K2AuBr3Cl (space group Amm2)
functional: r²SCAN
volume of the unit cell (14 atoms): 461.8 Å³
volume per atom: 32.98 Å³

SnSi2CGe2 (space group Cm)
functional: r²SCAN
cell volume V (Z = 2): 227.0 Å³

CeZr2Pb (space group Cmcm)
functional: r²SCAN
cell volume: 447.4 Å³
number of formula units Z: 4

CaMgYZn (space group F-43m, #216)
functional: r²SCAN
unit cell volume: 414.6 Å³
number of atoms in the cell: 16
volume per atom: 25.91 Å³

RbCuSe (space group P6_3/mmc, #194)
functional: r²SCAN
unit cell volume: 156.7 Å³
number of formula units Z: 2

Pt3Ni5 (space group Cmmm, #65)
functional: GGA-PBEsol
unit-cell volume: 196.3 Å³
number of atoms in the cell: 16

BaLaFeRuO6 (space group P-42c)
functional: GGA-PBEsol
remark: doubtful
cell volume V (20 atoms): 242.2 Å³
volume per atom: 12.11 Å³

HgIn4P4Te (space group R3m, #160)
functional: HSE
volume of the unit cell (hexagonal axes, 30 atoms): 819.2 Å³